Computed values

formula  symmetry  method  remark  result
BiFeO3  R3c  PET-OMat-S (machine-learned potential)  not the ground state  cell volume (hexagonal axes, 30 atoms) 388.1 Å³
Ta2O5  I4/mmm  PBE  -  volume of the conventional unit cell (14 atoms) 270.0 Å³; volume per atom 19.28 Å³